r2SCAN gives rhombohedral CaMg2O8P2 (R-3) a volume of the conventional unit cell (hexagonal axes, 39 atoms) of 415.2 Å³.
PBE gives tetragonal ErNi4Ti3 (P4/mmm) a volume of the conventional unit cell (8 atoms) of 118.8 Å³ and a volume per atom of 14.85 Å³.